{"formula": "NbPd₃Zn₂", "sg": "P4/mmm, No. 123", "xc": "r²SCAN+D3(BJ)", "volume of the conventional unit cell [Å³]": 86.19, "number of atoms in the cell": 6, "volume per atom [Å³]": 14.36}
{"formula": "neodymium hexaboride (NdB₆)", "sg": "Pm3̄m, No. 221", "xc": "SCAN", "volume of the conventional unit cell [Å³]": 69.79, "number of formula units Z": 1}
{"formula": "In₃BN₂P₂", "sg": "P4̄m2, No. 115", "xc": "BEEF-vdW", "volume of the conventional unit cell [Å³]": 138.6, "number of formula units Z": 1, "volume per atom [Å³]": 17.33}
{"formula": "In₄Al₄AsP₃Sb₄", "sg": "R3m, No. 160", "xc": "SevenNet-l3i5+D3(BJ) (machine-learned potential)", "volume of the conventional unit cell (hexagonal axes) [Å³]": 1337, "number of formula units Z": 3, "volume per atom [Å³]": 27.84}